At the r²SCAN level, Sr2Zn4AlSi3 (No. 115) shows an imaginary part of the dielectric constant due to interband transitions at 3 eV of 22 and an imaginary part of the dielectric constant due to interband transitions at 5 eV of 6.7. According to r²SCAN, La2CoPtN (No. 123) has an imaginary part of the dielectric constant due to interband transitions at 0.5 eV of 33, an imaginary part of the dielectric constant due to interband transitions at 0.75 eV of 31, an imaginary part of the dielectric constant due to interband transitions at 1 eV of 30, an imaginary part of the dielectric constant due to interband transitions at 1.25 eV of 28, an imaginary part of the dielectric constant due to interband transitions at 1.5 eV of 17 and an imaginary part of the dielectric constant due to interband transitions at 2 eV of 16. According to r²SCAN, BaCaGa2Al2 (No. 164) has an imaginary part of the dielectric constant due to interband transitions at 3 eV of 16 and an imaginary part of the dielectric constant due to interband transitions at 5 eV of 6.2. According to r²SCAN, Y3PdCd3Ge2 (No. 189) has an imaginary part of the dielectric constant due to interband transitions at 0.5 eV of 16, an imaginary part of the dielectric constant due to interband transitions at 0.75 eV of 36, an imaginary part of the dielectric constant due to interband transitions at 1 eV of 25, an imaginary part of the dielectric constant due to interband transitions at 1.25 eV of 20, an imaginary part of the dielectric constant due to interband transitions at 1.5 eV of 18 and an imaginary part of the dielectric constant due to interband transitions at 2 eV of 17. At the r²SCAN level, Ta4Cr (I4/m) shows an imaginary part of the dielectric constant due to interband transitions at 3 eV of 21 and an imaginary part of the dielectric constant due to interband transitions at 5 eV of 13. According to r²SCAN, Sr2AlSi (No. 11) has an imaginary part of the dielectric constant due to interband transitions at 0.5 eV of 3.9, an imaginary part of the dielectric constant due to interband transitions at 0.75 eV of 8.2, an imaginary part of the dielectric constant due to interband transitions at 1 eV of 9.7, an imaginary part of the dielectric constant due to interband transitions at 1.25 eV of 10, an imaginary part of the dielectric constant due to interband transitions at 1.5 eV of 13 and an imaginary part of the dielectric constant due to interband transitions at 2 eV of 13. At the r²SCAN level, Cu2Au2Ga (Cmc21) shows an imaginary part of the dielectric constant due to interband transitions at 3 eV of 11 and an imaginary part of the dielectric constant due to interband transitions at 5 eV of 5.9. According to r²SCAN, cubic double perovskite Ba2CaOsO6 has an imaginary part of the dielectric constant due to interband transitions at 3 eV of 3.5 and an imaginary part of the dielectric constant due to interband transitions at 5 eV of 0.72. According to r²SCAN, Ba2PdIn3 (No. 8) has an imaginary part of the dielectric constant due to interband transitions at 3 eV of 12 and an imaginary part of the dielectric constant due to interband transitions at 5 eV of 4.6. At the r²SCAN level, Y3Al11 (No. 71) shows an imaginary part of the dielectric constant due to interband transitions at 0.5 eV of 102, an imaginary part of the dielectric constant due to interband transitions at 0.75 eV of 72, an imaginary part of the dielectric constant due to interband transitions at 1 eV of 55, an imaginary part of the dielectric constant due to interband transitions at 1.25 eV of 44, an imaginary part of the dielectric constant due to interband transitions at 1.5 eV of 37 and an imaginary part of the dielectric constant due to interband transitions at 2 eV of 32. According to r2SCAN+rVV10, Pd2Te3 (No. 167) has an imaginary part of the dielectric constant due to interband transitions at 3 eV of 7.2 and an imaginary part of the dielectric constant due to interband transitions at 5 eV of 4.4. At the r²SCAN level, full-Heusler Co2MnSn shows an imaginary part of the dielectric constant due to interband transitions at 3 eV of 23 and an imaginary part of the dielectric constant due to interband transitions at 5 eV of 7.6.